[GGA-PBE] WAs₂ (space group C2/m): cell volume (12 atoms) = 208.4 Å³
[r²SCAN] Be₂Cu₃F₁₃ (space group R3̄): unit cell volume (hexagonal axes, Z = 3) = 635.6 Å³
[GGA-PBE] MgSnSiO5 (space group Amm2): cell volume (Z = 4) = 368.4 Å³
[r²SCAN] Tc3Mn (space group Pm-3m): cell volume (4 atoms) = 55.44 Å³